## triclinic Zr₂SiO₆ in No. 2
r2SCAN results
density: 5.01 g/cm³
energy above competing phases: 40 meV/atom
cohesive energy: 7.17 eV/atom

## monoclinic AlNiCl₆ in No. 12
r2SCAN+rVV10 results
density: 2.914 g/cm³
mean distance to the nearest neighbour: 2.258 Å
lattice constant a: 11.70 Å
lattice constant b: 10.28 Å
lattice constant c: 5.783 Å
β of the conventional cell: 102.1 °

## Hf2TiS6 in C2/m
r2SCAN+rVV10 results
density: 5.147 g/cm³
mean distance to the nearest neighbour: 2.478 Å
lattice constant a: 13.21 Å
lattice constant b: 3.566 Å
lattice constant c: 8.495 Å
β of the conventional cell: 105.7 °

## monoclinic La₄GeN₃ in No. 11
r2SCAN results
density: 6.56 g/cm³
cohesive energy: 5.59 eV/atom
states at Fermi level: 0.291 per eV per atom

## orthorhombic Cu₂SbTeSe₂ in No. 44
r2SCAN results
density: 5.79 g/cm³
energy above competing phases: 87 meV/atom
cohesive energy: 3.05 eV/atom
states at Fermi level: 0.59 per eV per atom

## SnZrS2Se2 in C2/m
r2SCAN+D3(BJ) results
density: 4.822 g/cm³
mean distance to the nearest neighbour: 2.612 Å
lattice constant a: 13.67 Å
lattice constant b: 3.728 Å
lattice constant c: 6.568 Å
β of the conventional cell: 117.3 °

## Sr2Ag2CuO2Se2 in I4/mmm
r2SCAN results
density: 6.520 g/cm³
mean distance to the nearest neighbour: 2.484 Å
lattice constant a: 4.030 Å
lattice constant c: 20.21 Å
mean distance from the Cu site to its 4 nearest neighbours: 2.015 Å

## amorphous Al53Hf47 oxide
r2SCAN+rVV10 results
remark: a learned potential made the glass
density: 6.662 g/cm³
Young's modulus: 148.996 GPa
mean coordination of the cations: 5.491
mean bond length: 1.974 Å
formation energy: -3.478 eV/atom

## trigonal IrCrCaO₆ in No. 163
r2SCAN results
density: 5.71 g/cm³

## monoclinic V₂Nb₄B₆C₃ in No. 12
r2SCAN results
density: 6.66 g/cm³
cohesive energy: 6.98 eV/atom
states at Fermi level: 0.363 per eV per atom

## orthorhombic ZnAu₂ in No. 36
r2SCAN results
density: 15.09 g/cm³
mean distance to the nearest neighbour: 2.654 Å
lattice constant a: 2.817 Å
lattice constant b: 9.493 Å
lattice constant c: 7.561 Å
mean distance from the Zn site to its 11 nearest neighbours: 2.809 Å

## Y6C2N in C2/m
LDA results
density: 5.04 g/cm³
energy above competing phases: 9 meV/atom
states at Fermi level: 1.17 per eV per atom

## melt-quenched amorphous Ni-W-N (36 at.% W and 12 at.% N, balance Ni)
r2SCAN results
remark: a learned potential made the glass
density: 13.347 g/cm³
formation energy: 0.117 eV/atom

## α-Al₂O₃
r2SCAN results
density: 3.99 g/cm³
energy above competing phases: -313 meV/atom
cohesive energy: 6.45 eV/atom
experiment: density = 3.99 g/cm³ (hexagonal, 298 K), cohesive energy = 6.342 eV per atom (hexagonal, 0 K)

## rhombohedral InPdSr₂ in No. 160
r2SCAN+rVV10 results
remark: elastically unstable
density: 4.51 g/cm³

## hexagonal Nb₃Hf₈RbN₁₂ in No. 187
r2SCAN results
density: 11.31 g/cm³
energy above competing phases: 64 meV/atom
cohesive energy: 6.97 eV/atom
states at Fermi level: 0.30 per eV per atom

## tetragonal InCd₂CuS₄ in No. 121
r2SCAN results
density: 4.75 g/cm³
energy above competing phases: 11 meV/atom
cohesive energy: 3.25 eV/atom

## rhombohedral Ra₃AcB₃O₉ in No. 148
r2SCAN results
density: 6.87 g/cm³
energy above competing phases: 1 meV/atom
cohesive energy: 6.30 eV/atom

## a-Fe-B-Co-Hf (14 at.% B, 13 at.% Co and 10 at.% Hf, balance Fe)
r2SCAN results
remark: a learned potential made the glass
density: 8.76 g/cm³

## BaBi3 in Pm-3m
r2SCAN+rVV10 results
density: 9.49 g/cm³
energy above competing phases: 48 meV/atom
cohesive energy: 3.01 eV/atom
states at Fermi level: 0.51 per eV per atom

## monoclinic Ga₁₈Se₁₇ in No. 12
r2SCAN+rVV10 results
density: 4.99 g/cm³
energy above competing phases: 50 meV/atom
cohesive energy: 3.48 eV/atom

## amorphous Fe61Ta20Cr19
r2SCAN results
remark: a learned potential made the glass; some cells are partly ordered
density: 10.0 g/cm³

## tetragonal Al₁₆Ir₁₉Si₂₆ in No. 139
r2SCAN results
density: 8.70 g/cm³
cohesive energy: 5.79 eV/atom
states at Fermi level: 0.28 per eV per atom

## tetragonal Ga₂CuTi in No. 123
r2SCAN results
density: 7.31 g/cm³
energy above competing phases: -30 meV/atom
cohesive energy: 3.96 eV/atom
states at Fermi level: 0.38 per eV per atom

## monoclinic Al₂MgCaSi₂N₆ in No. 7
r2SCAN results
density: 3.21 g/cm³
energy above competing phases: 27 meV/atom
cohesive energy: 5.55 eV/atom

## monoclinic MoW₂O₇ in No. 4
r2SCAN+U+rVV10 results
density: 8.15 g/cm³
energy above competing phases: 37 meV/atom
states at Fermi level: 0.07 per eV per atom

## monoclinic Ba₆PN₂ in No. 12
r2SCAN+rVV10 results
density: 4.15 g/cm³

## cubic Mg₆TlLiO₈ in No. 225
r2SCAN results
density: 5.10 g/cm³
energy above competing phases: 75 meV/atom
cohesive energy: 4.77 eV/atom

## melt-quenched amorphous Se-S-Ge (17 at.% S and 5 at.% Ge, balance Se)
r2SCAN+rVV10 results
remark: a learned potential made the glass
density: 3.871 g/cm³
Young's modulus: 11.460 GPa
mean coordination: 2.097
mean bond length: 2.316 Å
formation energy: 0.047 eV/atom

## hexagonal NbAl₃Li₄O₈ in No. 194
r2SCAN results
density: 4.05 g/cm³
energy above competing phases: 20 meV/atom
cohesive energy: 5.75 eV/atom

## rhombohedral Ba₃B₂O₆ in No. 167
r2SCAN results
density: 4.98 g/cm³
energy above competing phases: 7 meV/atom
cohesive energy: 6.25 eV/atom

## BaZr4Si2 in P42/mnm
r2SCAN results
density: 5.47 g/cm³
energy above competing phases: 389 meV/atom
cohesive energy: 5.20 eV/atom
states at Fermi level: 0.69 per eV per atom